Computed values

Crystal & Symmetry & Case & Functional & Remark & Result \\
\hline
V3In & Cmcm & - & r2SCAN & - & maximum magnetic moment on an individual atom 1.19 Bohr magnetons; Js 0.00 T; magnitude of the spin polarisation P at the Fermi energy 0.00 % \\
MoFeC & Pna2₁ & - & r2SCAN & - & calculated density 8.03 g/cc; energy of cohesion 5.84 eV atom⁻¹; Fermi-level density of states 0.643 per eV per atom \\
Ta₂NbWS₈ & Imm2 & - & rev-vdW-DF2 & - & heat of formation -1.07 eV atom⁻¹ \\
V3P6O20 & C2221 & - & r2SCAN+U & - & vanadium 3d occupation number per atom 3.0; vanadium 3d band centre (filled states only, valence band top at zero) -3.02 eV; phosphorus 3p occupation number per atom 1.0; phosphorus 3p band centre (filled states only, valence band top at zero) -6.90 eV; oxygen 2p occupation number per atom 4.9; oxygen 2p band centre (filled states only, valence band top at zero) -4.64 eV \\
Rb2TlInO4 & P2/m & - & r2SCAN & - & lowest zone-center optical phonon frequency (negative if imaginary) 73.32 cm^-1; ⟨ε∞⟩ 4.206; static refractive index n(0) averaged over directions 2.051 \\
non-crystalline O₆₆.₆₇Zr₃₃.₃₃ & - & phosphorus-for-oxygen substitution, averaged over sites & HSE06 & this method failed its lab check; a learned potential made the glass & effective electron–electron correlation energy U (charge state 0) -1.05 eV \\
monoclinic HfO₂ & - & titanium-for-hafnium substitution adjacent to a lutetium-for-hafnium substitution & HSE06 & - & spin magnetic moment in the +2 charge state 3 Bohr magnetons; spin magnetic moment in the +1 charge state 2 Bohr magnetons; spin magnetic moment in the 0 charge state 1 Bohr magnetons; spin magnetic moment in the -1 charge state 0 Bohr magnetons; spin magnetic moment in the -2 charge state 1 Bohr magnetons; spin magnetic moment in the -3 charge state 2 Bohr magnetons \\
zinc blende GaP & F4̄3m & gallium vacancy & HSE06 & further charges may be stable & PL FWHM (300 K, electron capture, initial charge -2) 0.27 eV \\
ScNb(PO₄)₂(SO₄) & Cc & - & r2SCAN & - & scandium 3d occupation number per atom 1.1; scandium 3d band centre (filled states only, valence band top at zero) -3.72 eV; niobium 4d occupation number per atom 2.5; niobium 4d band centre (filled states only, valence band top at zero) -4.94 eV; phosphorus 3p occupation number per atom 1.0; phosphorus 3p band centre (filled states only, valence band top at zero) -5.07 eV \\
Y6PdSi2 & P-62m & - & r2SCAN & - & plasma energy 1.79 eV; root-mean-square Fermi velocity 2.00 ×10⁵ m/s; ρ0λ product 36.7 ×10⁻¹⁶ Ω m²; lowest free-carrier plasma energy 1.17 eV; ħω_p (max) 2.63 eV; ρλ along the most favorable axis 19.2 ×10⁻¹⁶ Ω m² \\
Ti₃BiN & Cmcm & - & r2SCAN & - & atomic volume 16.0 Å³ per atom \\
In12Ga2Sn5 & C2/m & - & r2SCAN & - & product of resistivity and electron mean free path along the least favourable axis 20.9 ×10⁻¹⁶ Ω m² \\